* Ta in Au: DFT-r2SCAN slope of the stacking-fault energy 1.110 mJ/m² per at.%, stacking-fault energy of the pure metal 32.428 mJ/m², volume added per dissolved atom 0.408 Å³
* SSe2Y3 [Immm]: DFT-r2SCAN colour CIELAB (L*) 83, colour CIELAB (a*) -2, colour CIELAB (b*) 37, colour CIELAB (C*) 37